Simulation summary

When triclinic TiSn2V3(PO4)6 (space group P1, No. 1) is calculated with HSE06, the sizes of the largest moments within atomic spheres (V) is 1.49 μB.
We ran r2SCAN on rhombohedral Sc6MoO12 (space group R-3, No. 148) and found that its compliances at 0 K (S11 + S12) is 3.18 1/TPa, its compliances at 0 K (S13) is -1.17 1/TPa and its compliances at 0 K (S33) is 4.04 1/TPa.
When rhombohedral AgScO2 (01-12) on top of 4H silicon carbide (10-10) is calculated with r2SCAN+rVV10 with HSE06 band edges, the valence offset (film less substrate) is -1.19 eV and the conduction offset (film less substrate) is -0.81 eV.
When orthorhombic CaHgSn (space group Pnma, No. 62) is calculated with r2SCAN+rVV10, the formation energy is -0.57 eV/atom.